Simulation summary

Compound & Symmetry & Method & Resistivity times mean free path along worst axis [×10⁻¹⁶ Ω m²] \\
\hline
Sn3AlMg4Sr2 & No. 115 & r²SCAN & 338 \\
Au5Pd2Mg & No. 55 & r²SCAN & 18.3 \\